Computed values

BeCu₂GeSe₄ (I4̄) by HSE06 → unit cell volume 326.3 Å³, number of atoms in the cell 16
LiBaSb (Pnma) by r2SCAN → unit cell volume (Z = 4) 372.4 Å³, volume per atom 31.03 Å³
Cu₂ZrPd (P4/mmm) by EAM (force field) → volume of the unit cell (Z = 1) 59.65 Å³
AlHf3N5 (P63/mmc) by r2SCAN → unit cell volume 209.7 Å³, number of atoms in the cell 18
Cd₃Mg₂STe₄ (R3m) by r2SCAN → unit cell volume (hexagonal axes) 973.5 Å³, number of formula units Z 3
Mg₃Sc₄Zr (P4/mmm) by PET-OMat-S (machine-learned potential) → unit cell volume (Z = 1) 189.2 Å³
LiMgAs (F4̄3m) by HSE06 → unit cell volume 234.2 Å³, number of formula units Z 4
RuNiSi₄ (R3̄m) by PBE → unit-cell volume (hexagonal axes) 257.4 Å³, number of formula units Z 3